{"formula": "C₁₆H₁₄N₂O₄Zn", "sg": "P1̄", "xc": "r2SCAN+rVV10", "C 2p orbital occupancy per atom": 2.7, "occupied C 2p band center relative to the valence band maximum [eV]": -4.92, "O 2p orbital occupancy per atom": 4.8, "occupied O 2p band center relative to the valence band maximum [eV]": -2.85}
{"formula": "Cu₂Ba₃Sb₄", "sg": "C2/m", "xc": "r2SCAN+rVV10", "Sb 5p orbital occupancy per atom": 4.3, "occupied Sb 5p band center relative to the Fermi level [eV]": -2.16}
{"formula": "InTl₂I₅", "sg": "Cm", "xc": "r2SCAN+rVV10", "Tl 6s orbital occupancy per atom": 2.0, "occupied Tl 6s band center relative to the valence band maximum [eV]": -4.12, "Tl 6p orbital occupancy per atom": 0.8, "In 5s orbital occupancy per atom": 1.1, "occupied In 5s band center relative to the valence band maximum [eV]": -5.66, "In 5p orbital occupancy per atom": 1.7}
{"formula": "Pt₂PdB", "sg": "Pnma", "xc": "DFT (r2SCAN)", "Pd 4d orbital occupancy per atom": 9.2, "occupied Pd 4d band center relative to the Fermi level [eV]": -2.92, "Pt 5d orbital occupancy per atom": 8.9, "occupied Pt 5d band center relative to the Fermi level [eV]": -3.65, "B 2p orbital occupancy per atom": 2.4, "occupied B 2p band center relative to the Fermi level [eV]": -5.53}
{"formula": "Ga₇NiLa₂", "sg": "I4₁md", "xc": "DFT (r2SCAN)", "Ga 4s orbital occupancy per atom": 1.0, "occupied Ga 4s band center relative to the Fermi level [eV]": -6.66, "Ga 4p orbital occupancy per atom": 2.1, "occupied Ga 4p band center relative to the Fermi level [eV]": -3.41}
{"formula": "MoBaRbF₆", "sg": "P3̄1c", "xc": "r2SCAN+U", "F 2p orbital occupancy per atom": 5.7, "occupied F 2p band center relative to the valence band maximum [eV]": -4.06}
{"formula": "Al₃Ru₄Sc₂", "sg": "P3̄m1", "xc": "DFT (r2SCAN)", "Sc 3d orbital occupancy per atom": 1.8, "occupied Sc 3d band center relative to the Fermi level [eV]": -2.03, "Ru 4d orbital occupancy per atom": 7.5, "occupied Ru 4d band center relative to the Fermi level [eV]": -1.98, "Al 3p orbital occupancy per atom": 2.1, "occupied Al 3p band center relative to the Fermi level [eV]": -3.05}
{"formula": "Pd₅Si", "sg": "Cmcm", "xc": "DFT (r2SCAN)", "Pd 4d orbital occupancy per atom": 9.3, "occupied Pd 4d band center relative to the Fermi level [eV]": -2.87, "Si 3p orbital occupancy per atom": 2.6, "occupied Si 3p band center relative to the Fermi level [eV]": -4.91}
{"formula": "Ti6AgBi2", "sg": "P-62m", "xc": "DFT (r2SCAN)", "Ti 3d orbital occupancy per atom": 3.0, "occupied Ti 3d band center relative to the Fermi level [eV]": -1.24, "Ag 4d orbital occupancy per atom": 9.6, "occupied Ag 4d band center relative to the Fermi level [eV]": -6.01, "Bi 6s orbital occupancy per atom": 1.6, "occupied Bi 6s band center relative to the Fermi level [eV]": -11.96}
{"formula": "Ru₆VSc₅", "sg": "Cmmm", "xc": "DFT (r2SCAN)", "Sc 3d orbital occupancy per atom": 1.8, "occupied Sc 3d band center relative to the Fermi level [eV]": -1.90, "V 3d orbital occupancy per atom": 3.7, "occupied V 3d band center relative to the Fermi level [eV]": -2.08, "Ru 4d orbital occupancy per atom": 7.5, "occupied Ru 4d band center relative to the Fermi level [eV]": -1.91}
{"formula": "HfSrTe₃", "sg": "C2", "xc": "r2SCAN+rVV10", "Hf 5d orbital occupancy per atom": 2.7, "Te 5s orbital occupancy per atom": 1.8, "occupied Te 5s band center relative to the valence band maximum [eV]": -10.54, "Te 5p orbital occupancy per atom": 4.8, "occupied Te 5p band center relative to the valence band maximum [eV]": -2.08}
{"formula": "AlInTi₄C₂", "sg": "P6̄m2", "xc": "DFT (r2SCAN)", "Al 3p orbital occupancy per atom": 2.3, "occupied Al 3p band center relative to the Fermi level [eV]": -2.43, "C 2p orbital occupancy per atom": 3.4, "occupied C 2p band center relative to the Fermi level [eV]": -3.45}
{"formula": "Sn₂Eu₂O₇", "sg": "Fd3̄m", "xc": "DFT (r2SCAN)", "Eu 5d orbital occupancy per atom": 1.1, "occupied Eu 5d band center relative to the valence band maximum [eV]": -2.76, "Eu 4f orbital occupancy per atom": 6.2, "occupied Eu 4f band center relative to the valence band maximum [eV]": -0.94, "Sn 5s orbital occupancy per atom": 0.7, "occupied Sn 5s band center relative to the valence band maximum [eV]": -6.38}
{"formula": "double perovskite ReCoCa₂O₆", "xc": "r2SCAN+U", "Co 3d orbital occupancy per atom": 7.2, "occupied Co 3d band center relative to the valence band maximum [eV]": -4.10, "Re 5d orbital occupancy per atom": 4.1, "occupied Re 5d band center relative to the valence band maximum [eV]": -6.37, "O 2p orbital occupancy per atom": 5.1, "occupied O 2p band center relative to the valence band maximum [eV]": -4.71}
{"formula": "Cu₂YNaSb₂", "sg": "P3̄m1", "xc": "DFT (r2SCAN)", "Y 4d orbital occupancy per atom": 2.1, "occupied Y 4d band center relative to the Fermi level [eV]": -2.92, "Cu 3d orbital occupancy per atom": 9.8, "occupied Cu 3d band center relative to the Fermi level [eV]": -3.27, "Sb 5s orbital occupancy per atom": 1.6, "occupied Sb 5s band center relative to the Fermi level [eV]": -9.89}
{"formula": "BiAu₂BaSb", "sg": "P2₁/m", "xc": "r2SCAN+rVV10", "Ba 5p orbital occupancy per atom": 6.0, "occupied Ba 5p band center relative to the Fermi level [eV]": -14.06, "Au 5d orbital occupancy per atom": 9.7, "occupied Au 5d band center relative to the Fermi level [eV]": -4.88, "Bi 6s orbital occupancy per atom": 1.9, "occupied Bi 6s band center relative to the Fermi level [eV]": -11.20}
{"formula": "Mn₂CrNb₃", "sg": "P4/mmm", "xc": "DFT (r2SCAN)", "Nb 4d orbital occupancy per atom": 4.2, "occupied Nb 4d band center relative to the Fermi level [eV]": -2.55, "Cr 3d orbital occupancy per atom": 5.1, "occupied Cr 3d band center relative to the Fermi level [eV]": -1.70, "Mn 3d orbital occupancy per atom": 5.9, "occupied Mn 3d band center relative to the Fermi level [eV]": -1.83}
{"formula": "Mg2Pd4Au3", "sg": "C2/m", "xc": "DFT (r2SCAN)", "Pd 4d orbital occupancy per atom": 9.5, "occupied Pd 4d band center relative to the Fermi level [eV]": -2.47, "Au 5d orbital occupancy per atom": 9.8, "occupied Au 5d band center relative to the Fermi level [eV]": -4.52}
{"formula": "Sn₂CuMn₂", "sg": "Pmma", "xc": "DFT (r2SCAN)", "Sn 5p orbital occupancy per atom": 3.1, "occupied Sn 5p band center relative to the Fermi level [eV]": -3.33}
{"formula": "Rh₂Co₇Fe", "sg": "P1̄", "xc": "DFT (r2SCAN)", "Fe 3d orbital occupancy per atom": 6.6, "occupied Fe 3d band center relative to the Fermi level [eV]": -3.15, "Co 3d orbital occupancy per atom": 7.7, "occupied Co 3d band center relative to the Fermi level [eV]": -2.86, "Rh 4d orbital occupancy per atom": 8.4, "occupied Rh 4d band center relative to the Fermi level [eV]": -3.32}
{"formula": "Ga₂MoTa₃C₂", "sg": "P3m1", "xc": "DFT (r2SCAN)", "Ta 5d orbital occupancy per atom": 3.9, "occupied Ta 5d band center relative to the Fermi level [eV]": -3.76, "Mo 4d orbital occupancy per atom": 5.2, "occupied Mo 4d band center relative to the Fermi level [eV]": -3.58, "Ga 4s orbital occupancy per atom": 1.1, "occupied Ga 4s band center relative to the Fermi level [eV]": -6.98}
{"formula": "Zn₄Au₄Sr₃", "sg": "Immm", "xc": "DFT (r2SCAN)", "Au 5d orbital occupancy per atom": 9.8, "occupied Au 5d band center relative to the Fermi level [eV]": -4.82, "Zn 3d orbital occupancy per atom": 10, "occupied Zn 3d band center relative to the Fermi level [eV]": -7.53}
{"formula": "Zn₂Au₄CaSr", "sg": "R3̄m", "xc": "DFT (r2SCAN)", "Au 5d orbital occupancy per atom": 9.8, "occupied Au 5d band center relative to the Fermi level [eV]": -4.83, "Zn 3d orbital occupancy per atom": 10, "occupied Zn 3d band center relative to the Fermi level [eV]": -7.68}
{"formula": "YBi2O4Br", "sg": "P4/mmm", "xc": "DFT (r2SCAN)", "Y 4d orbital occupancy per atom": 1.1, "occupied Y 4d band center relative to the valence band maximum [eV]": -3.00, "Bi 6s orbital occupancy per atom": 1.7, "occupied Bi 6s band center relative to the valence band maximum [eV]": -8.32, "Bi 6p orbital occupancy per atom": 1.4, "occupied Bi 6p band center relative to the valence band maximum [eV]": -3.49}
{"formula": "InPdNiY", "sg": "F4̄3m", "xc": "DFT (r2SCAN)", "In 5s orbital occupancy per atom": 1.1, "occupied In 5s band center relative to the Fermi level [eV]": -6.14, "In 5p orbital occupancy per atom": 2.4, "occupied In 5p band center relative to the Fermi level [eV]": -2.70}
{"formula": "HfPt7Ge2", "sg": "I4/mmm", "xc": "DFT (r2SCAN)", "Ge 4p orbital occupancy per atom": 2.8, "occupied Ge 4p band center relative to the Fermi level [eV]": -5.17}
{"formula": "Zr6NbZn", "sg": "Fmmm", "xc": "DFT (r2SCAN)", "Zr 4d orbital occupancy per atom": 3.2, "occupied Zr 4d band center relative to the Fermi level [eV]": -1.43, "Nb 4d orbital occupancy per atom": 4.4, "occupied Nb 4d band center relative to the Fermi level [eV]": -1.50, "Zn 3d orbital occupancy per atom": 9.9, "occupied Zn 3d band center relative to the Fermi level [eV]": -6.91}
{"formula": "Ga₆InCa₂", "sg": "P3̄m1", "xc": "DFT (r2SCAN)", "Ga 4p orbital occupancy per atom": 2.3, "occupied Ga 4p band center relative to the Fermi level [eV]": -3.36}
{"formula": "VNb₅", "sg": "C2/m", "xc": "DFT (r2SCAN)", "Nb 4d orbital occupancy per atom": 4.3, "occupied Nb 4d band center relative to the Fermi level [eV]": -1.73, "V 3d orbital occupancy per atom": 3.8, "occupied V 3d band center relative to the Fermi level [eV]": -1.40}
{"formula": "Cd(C4H3N2Cl)2(SCN)2", "sg": "P-1", "xc": "r2SCAN+rVV10", "Cd 4d orbital occupancy per atom": 10, "occupied Cd 4d band center relative to the valence band maximum [eV]": -6.85, "C 2p orbital occupancy per atom": 2.4, "occupied C 2p band center relative to the valence band maximum [eV]": -5.22, "N 2p orbital occupancy per atom": 3.6, "occupied N 2p band center relative to the valence band maximum [eV]": -3.92}
{"formula": "Mn₅WP₆O₂₄", "sg": "P1", "xc": "r2SCAN+U", "Mn 3d orbital occupancy per atom": 5.0, "occupied Mn 3d band center relative to the valence band maximum [eV]": -3.41, "W 5d orbital occupancy per atom": 3.0, "occupied W 5d band center relative to the valence band maximum [eV]": -7.28, "P 3p orbital occupancy per atom": 1.0, "occupied P 3p band center relative to the valence band maximum [eV]": -6.58}
{"formula": "CmHPo", "sg": "P6̄m2", "xc": "DFT (r2SCAN)", "number of electrons in occupied 6d states per curium atom": 2.1, "centroid of the occupied Cm 6d PDOS (VBM set to zero) [eV]": -2.34, "number of electrons in occupied 5f states per curium atom": 7.1, "centroid of the occupied Cm 5f PDOS (VBM set to zero) [eV]": -3.01, "H 1s orbital occupancy per atom": 1.2, "occupied H 1s band center relative to the valence band maximum [eV]": -3.13}